Calculations on rhombohedral Ni2CuGe4 (nickel copper germanide) (R-3m, No. 166) with r²SCAN yield a NN Ni–Ge separation of 2.37 angstrom and a NN Ni–Cu separation of 2.42 angstrom.

Calculations on hexagonal AuIn3Ga3Ge2 (gold indium gallium germanide) (P-62m, No. 189) with r²SCAN yield a NN Ga–Ge separation of 2.73 angstrom, a NN Au–Ga separation of 2.77 angstrom and a NN Au–In separation of 2.88 angstrom.

Calculations on tetragonal intermetallic Ba2Au4In3Bi (P-4m2, No. 115) with r²SCAN yield a NN Au–In separation of 2.71 angstrom, a NN Au–Bi separation of 2.93 angstrom and a NN Ba–Au separation of 3.63 angstrom.

With r²SCAN, we obtain for Y5Se2S5 (C2/m) a NN Y–S separation of 2.68 angstrom and a NN Y–Se separation of 2.77 angstrom.

With r2SCAN+rVV10, we obtain for rhombohedral Cl6KLi2Sb (R-3, No. 148) a NN Li–Cl separation of 2.52 angstrom, a NN Sb–Cl separation of 2.66 angstrom and a NN K–Cl separation of 3.11 angstrom.

Calculations on monoclinic PRuS (P21, No. 4) with r²SCAN yield a NN P–S separation of 2.22 angstrom and a NN Ru–P separation of 2.27 angstrom.

Calculations on rhombohedral intermetallic ScPd2Zn9 (R-3m, No. 166) with r²SCAN yield a distance between nearest zinc atoms of 2.42 angstrom, a NN Pd–Zn separation of 2.80 angstrom and a NN Sc–Zn separation of 2.88 angstrom.

Calculations on Sr2InBi2 (Cmc21) with r2SCAN+rVV10 yield a NN In–Bi separation of 3.01 angstrom and a NN Sr–Bi separation of 3.34 angstrom.

With r2SCAN+U, we obtain for tetragonal CoFeRhO4 (cobalt iron rhodium oxide) (P4122, No. 91) a NN Co–O separation of 1.97 angstrom, a NN Fe–O separation of 2.03 angstrom and a NN Rh–O separation of 2.05 angstrom.

Calculations on orthorhombic intermetallic Y3Sc2Zn3 (Immm, No. 71) with r²SCAN yield a NN Sc–Zn separation of 2.85 angstrom and a NN Y–Zn separation of 3.08 angstrom.

Calculations on orthorhombic C4H8O8V (Aea2, No. 41) with r2SCAN+U+rVV10 yield a NN H–O separation of 0.99 angstrom, a NN H–C separation of 1.09 angstrom, a NN C–O separation of 1.25 angstrom and a NN V–O separation of 1.59 angstrom.

With r²SCAN, we obtain for orthorhombic intermetallic Y2MgRu2 (Immm, No. 71) a distance between nearest ruthenium atoms of 2.45 angstrom, a NN Mg–Ru separation of 2.75 angstrom and a NN Y–Ru separation of 2.95 angstrom.